Formula; Symmetry; observed; Theory; Entropy of lattice vibrations at 50 K [J/(mol K)]; Entropy of lattice vibrations at 100 K [J/(mol K)]; Entropy of lattice vibrations at 200 K [J/(mol K)]; Entropy of lattice vibrations at 298 K [J/(mol K)]; Entropy of lattice vibrations at 600 K [J/(mol K)]; Entropy of lattice vibrations at 1000 K [J/(mol K)]
RhSb3; Im-3; -; r²SCAN; 14.4; 49.2; 104.8; 142.0; 209.6; 260.4
Zr3Ni4Sb2As2; I-42m; -; r²SCAN; 23; 100; 243; 342; 527; 666
CrFe₃Zn₂O₈; R3̄m, #166; -; r²SCAN+U; 10; 48; 150; 245; 455; 626
α-CsCl; -; standard entropy 101.17 J/(mol K) (298 K); r²SCAN+rVV10; 20.4; 46.2; 78.2; 97.6; 132.0; 157.4
CaGeS₂; Pmc2₁, #26; -; r²SCAN; 11.2; 39.6; 90.0; 125.6; 192.8; 243.2
Sn₂Lu; Cmcm, #63; -; r²SCAN; 22.5; 58.8; 105.6; 134.4; 186.3; 224.4
K5AuO2I2; Pbam; -; r²SCAN+rVV10; 65; 166; 306; 397; 566; 692
AcHS; P6₃/mmc, #194; -; r²SCAN; 9.3; 27.3; 55.8; 75.9; 117.9; 153.0
Ba₂H₂Se; P3̄m1, #164; -; r²SCAN+rVV10; 24.5; 62.5; 112.5; 147.5; 222.0; 282.0
BiCaO₃; R3, #146; -; r²SCAN; 10.0; 33.0; 81.0; 120.0; 199.5; 261.0
NbSe₂Cl₂; P1̄, #2; -; r²SCAN+rVV10; 17.0; 51.5; 113.5; 157.5; 241.0; 303.5
Co₃YO₆; C2/m, #12; -; r²SCAN+U; 5; 24; 79; 138; 280; 399